First-principles data

With LDA, we obtain for CoNi₄Si₁₀ [No. 166] a unit cell volume (hexagonal axes) of 569.4 Å³ and a number of formula units Z of 3.
With r²SCAN, we obtain for Ba₂PdPtAu₆ [No. 12] a unit cell volume of 488.8 Å³ and a number of formula units Z of 2.
With GGA-PBE, we obtain for SrYS₂ [No. 129] a unit cell volume of 192.4 Å³ and a number of atoms in the cell of 8.
Calculations on In2SeS [R3m] with PBE+D3(BJ) yield a unit cell volume (hexagonal axes) of 333.4 Å³ and a number of formula units Z of 3.
Calculations on CrRu₃ [No. 59] with HISS yield a unit cell volume (8 atoms) of 101.1 Å³.
Calculations on LiCaHgAl [No. 216] with SevenNet-l3i5 (machine-learned potential) yield a unit cell volume of 338.6 Å³, a number of formula units Z of 4 and a volume per atom of 21.16 Å³.
With r2SCAN+D4, we obtain for C₄H₄O₄Br₂ [No. 15] a unit cell volume of 695.0 Å³ and a number of formula units Z of 4.
Calculations on layered hexagonal MgMoN₂ with LDA yield a unit cell volume of 76.21 Å³ and a number of formula units Z of 2.
With SevenNet-0 (machine-learned potential), we obtain for ScMnNi₂P₂ [No. 31] a unit cell volume (Z = 2) of 153.2 Å³.
With SevenNet-l3i5 (machine-learned potential), we obtain for Heusler MnPd₂In a unit cell volume (Z = 4) of 264.7 Å³.
Calculations on Ti₃GeO₈ [No. 21] with HSE06 yield a unit cell volume of 266.4 Å³, a number of atoms in the cell of 24 and a volume per atom of 11.10 Å³.
With PET-OMat-S (machine-learned potential), we obtain for GaSe [No. 139] a unit cell volume (Z = 4) of 169.0 Å³ and a volume per atom of 21.12 Å³.